DFT results

formula, symmetry, theory, result
orthorhombic Co1 Mn5, No. 38, r2SCAN+rVV10, conventional cell volume (Z = 2) 122.6 Å³
rhombohedral Cu4 La4 O1 S7, No. 160, GGA-PBEsol, "conventional cell volume (hexagonal axes, 48 atoms) 1248 Å³"
monoclinic Ba1 C3 Cd2 N6, No. 12, PET-MAD-S 1.6 (machine-learned potential), unit-cell volume 363.6 Å³; number of atoms in the cell 24
orthorhombic La3 O1 Sn1, No. 44, SG4, cell volume V 268.8 Å³; number of atoms in the cell 10